Simulation summary

GaNH2 in P-3m1
functional: r2SCAN+rVV10
formation energy: -0.32 eV/atom

ZrNiGe in P63mc, no. 186
functional: r²SCAN
magnetic moment: 0.00 μB/atom

NaMg2NSe in P4/mmm
functional: r2SCANh
volume: 15.9 Å³/atom

LiCu3Se3 in C2/m
functional: r2SCAN+rVV10
magnetic moment: 0.00 μB/atom

InCu7O4 in C2/m, +1.2% biaxial strain in the (001) plane
functional: MACE-MPA-0 (machine-learned potential)
volume: 14.5 Å³/atom

Tl2UO4 in P-3m1, no. 164, temperature: 300
functional: r2SCAN+rVV10
lattice thermal conductivity in r2SCAN with dispersion forces at 300 K in the best direction: 2.5 W/(m K)
mean lattice thermal conductivity with one isotope of each element at 300 K by the Boltzmann equation in r2SCAN: 1.94 W/(m K)
mean width of the phonons, as a share of their frequency, in r2SCAN with dispersion forces at 300 K: 6.2 %
share of the lattice thermal conductivity that is tunnelling between modes at 300 K by the Boltzmann equation in r2SCAN: 13 %
share of the heat-carrying phonons' scattering that is by four-phonon collisions at 300 K by the Boltzmann equation in r2SCAN: 14 %
free path beyond which half of the heat is carried at 300 K by the Boltzmann equation in r2SCAN: 4.5 nm

USbTe in P4/nmm, no. 129
functional: r2SCAN+rVV10
shear modulus: 41 GPa
Young's modulus: 102 GPa

CsRbO in F-43m, no. 216
functional: AFQMC on cohesion (against r2SCAN+rVV10)
correction by AFQMC to the cohesive energy: -0.10 eV per atom

Ba2BeBiN in P42/m, no. 84
functional: r2SCAN+rVV10
magnetic moment: 0.00 μB/atom

SiI3 in R-3
functional: r2SCAN+D4
magnetic moment: 0.00 μB/atom

rhombohedral perovskite KNbO3
functional: GGA-PBE
shear modulus (Hill average): 31.73 GPa
Young's modulus (Hill average): 86.09 GPa
Poisson's ratio (Hill average): 0.357
longitudinal speed of sound in a polycrystal: 5.650 km/s
transverse speed of sound in a polycrystal: 2.668 km/s
elastic Debye temperature: 376.2 K

Li3PS4 in I-43m, no. 217
functional: r²SCAN
volume: 17.9 Å³/atom